Y₃Ag₃SnS₈ (R-3m)
functional: r²SCAN
formation energy from the elements: -1.3 eV/atom